Within DFT-r2SCAN, RhRuF6 (R-3, No. 148) is found to have a hole mass (in the ab plane) of 6.0 m_e and a hole mass (along c) of 3.4 m_e. Within DFT-r2SCAN, the HfGeSe(100) surface (P4/nmm, No. 129) (d_slab = 7.4 Å) is found to have a mean distance to the nearest neighbour of 2.651 Å, a distance between the film's outermost nuclei of 6.052 Å and a shortest distance between two atoms of 2.593 Å. Within MACE-MPA-0 (machine-learned potential), PtAgCu3 (R3m, No. 160) is found to have an elastic constant C44 of 38.65 GPa, a Poisson's ratio (Hill average) of 0.344, a longitudinal speed of sound in a polycrystal of 4.267 km/s, a transverse speed of sound in a polycrystal of 2.083 km/s and an elastic Debye temperature of 288.4 K. Within r2SCAN+rVV10, V2Se3S (Pm) is found to have a barrier to sliding of 3.38 meV/Å² and a barrier to sliding, at the harder gap if there are two of 3.38 meV/Å².